r2SCAN gives CuMn4S8 (R-3) a formation energy of -0.56 eV/atom. optB88-vdW gives LaYRu4Si4 (lanthanum yttrium ruthenium silicide) (Cmmm) a density of states N(E) averaged over approximately EF ± 0.4 eV of 0.489 states/eV per atom.